- Al₂WZn [Pmm2, no. 25]: r²SCAN formation energy 0.0 eV per atom
- AgNiTe₂ [R-3m, no. 166], Co_Ag defect, 1/7 substitution: r²SCAN+rVV10 density of states within about 0.4 eV of the Fermi level 0.523 states/eV per atom
- YbPb2P2 [R-3m]: r²SCAN+rVV10 mean Bader charge (Yb) 1.48 e, mean Bader charge (Pb) 0.53 e, mean Bader charge (P) -1.27 e
- FeSiTa [Cmcm, no. 63]: r²SCAN resistivity times mean free path along worst axis 24.1 ×10⁻¹⁶ Ω m²